Simulation summary

Task: estimate the DFT (r2SCAN) result for LiYRh4B4 [F222, no. 22].
Answer: unit-cell volume 553.2 Å³ and number of formula units Z 4

Q: What does DFT (r2SCAN) give for MgY3N [Pm-3m, no. 221]?
A: The unit-cell volume (Z = 1) is 116.2 Å³.

Task: estimate the MACE-MPA-0 (machine-learned potential) result for CuAlSTe [Ama2].
Answer: volume of the unit cell (32 atoms) 742.2 Å³

Q: What does DFT (PBEsol) give for Pb2TiZrO6 [P4/mmm]?
A: The unit-cell volume is 131.9 Å³ and the number of formula units Z is 1.